compound & symmetry & method & result \\
\hline
LiScSi & P4/nmm, no. 129 & r²SCAN & conventional cell volume 105.7 Å³; number of formula units Z 2 \\
Li$_{7}$Hg & Fm$\bar{3}$m, no. 225 & r²SCAN & unit-cell volume (32 atoms) 589.8 Å³ \\
VIrCoAl & F$\bar{4}$3m, no. 216 & GGA-PBEsol & unit cell volume 203.2 Å³; number of formula units Z 4; volume per atom 12.70 Å³ \\
zinc-blende ZnS & F$\bar{4}$3m, no. 216 & GGA-PBEsol & cell volume V 153.7 Å³; number of formula units Z 4 \\